First-principles data

r²SCAN predicts that GaHg2CuS4 in #82 has a cell volume (Z = 2) of 351.7 Å³ and a volume per atom of 21.98 Å³. PET-OMat-S (machine-learned potential) gives Sc4CBi2 in #139 a unit cell volume (14 atoms) of 311.0 Å³. PET-OMAD-S (machine-learned potential) gives sodium orthothiostannate (Na4SnS4) in #114 a unit cell volume (Z = 2) of 422.3 Å³ and a volume per atom of 23.46 Å³. GGA-PBE predicts that Ge in Fm-3m has a cell volume of 78.81 Å³ and a number of atoms in the cell of 4. r²SCAN gives Sn2AuCuCa in #8 a conventional cell volume (10 atoms) of 228.9 Å³ and a volume per atom of 22.89 Å³. rVV10 predicts that ZrAs2O6F2 in P-3m1 has a cell volume V (11 atoms) of 165.2 Å³. r²SCAN predicts that AlTi2LaC in #123 has a cell volume V of 94.99 Å³ and a number of atoms in the cell of 5. PET-OMat-S (machine-learned potential) predicts that MgCd2SSe2 in P3m1 has a conventional cell volume of 130.9 Å³ and a number of atoms in the cell of 6. GGA-PBEsol gives MgS in R3m a volume of the unit cell (hexagonal axes) of 1082 Å³ and a number of atoms in the cell of 48. r²SCAN predicts that Ru2SmGe2 in #139 has a cell volume of 179.8 Å³ and a number of formula units Z of 2. MACE-MPA-0 (machine-learned potential) predicts that BiCa4As in #107 has a unit cell volume of 369.0 Å³, a number of formula units Z of 2 and a volume per atom of 30.75 Å³. OFR2 gives Al3PdIr2Zr3 in #189 a unit cell volume (Z = 1) of 154.4 Å³ and a volume per atom of 17.16 Å³. GGA-PBE predicts that BiSbSeTe2 in #6 has a cell volume of 338.4 Å³, a number of atoms in the cell of 10 and a volume per atom of 33.84 Å³. BEEF-vdW predicts that GaAl2In2Sb4As in #44 has a unit cell volume of 635.3 Å³, a number of atoms in the cell of 20 and a volume per atom of 31.76 Å³. vdW-DF3-opt1 gives Hf2SSeTe2 in #44 a unit cell volume of 330.7 Å³, a number of atoms in the cell of 12 and a volume per atom of 27.56 Å³. MACE-MPA-0 (machine-learned potential) predicts that HfLi8O6 in #148 has a unit cell volume (hexagonal axes, Z = 3) of 409.6 Å³ and a volume per atom of 9.103 Å³. r²SCAN gives Ta2Si3C5 in R3m a cell volume V (hexagonal axes) of 368.8 Å³ and a number of formula units Z of 3. r²SCAN+rVV10 predicts that AuCuSe in #57 has a unit-cell volume (12 atoms) of 237.1 Å³. GGA-PBEsol predicts that PbGe3Si in #44 has a unit cell volume of 506.8 Å³ and a number of atoms in the cell of 20. r²SCAN predicts that YLi9 in #166 has a unit cell volume (hexagonal axes, 30 atoms) of 695.4 Å³. HSE predicts that lithium iron(II) phosphate (LiFePO4) in #62 has a cell volume V of 291.2 Å³ and a number of formula units Z of 4. SevenNet-0 (machine-learned potential) gives TiAl2BaO6 in #123 a unit cell volume of 106.7 Å³ and a number of atoms in the cell of 10. r²SCAN+rVV10 predicts that BeHgSe2 in #122 has a cell volume V of 352.6 Å³ and a number of atoms in the cell of 16. GGA-PBEsol gives NbHf2Ge2 in #127 a volume of the conventional unit cell (10 atoms) of 176.4 Å³. r²SCAN+U gives MoPrO3 in #62 a volume of the conventional unit cell (Z = 4) of 266.2 Å³. r²SCAN+D3(BJ) gives CdZnTe2 in #115 a unit-cell volume of 123.8 Å³ and a number of formula units Z of 1. r²SCAN gives orthorhombic palladium diselenide a cell volume V of 277.3 Å³ and a number of formula units Z of 4. r²SCAN predicts that Ga2Rh3Li in #164 has a conventional cell volume (6 atoms) of 78.18 Å³. PET-OMat-S (machine-learned potential) predicts that GaMgYLa in #99 has a unit cell volume of 108.1 Å³ and a number of formula units Z of 1. GGA-PBEsol predicts that CdPoO3 in Pna21 has a unit cell volume (Z = 4) of 283.6 Å³ and a volume per atom of 14.18 Å³. rVV10 predicts that CrSeI in #59 has a volume of the unit cell (6 atoms) of 166.7 Å³. MACE-MPA-0 (machine-learned potential) gives Ni3Au in P63/mmc a unit cell volume of 101.7 Å³, a number of atoms in the cell of 8 and a volume per atom of 12.71 Å³.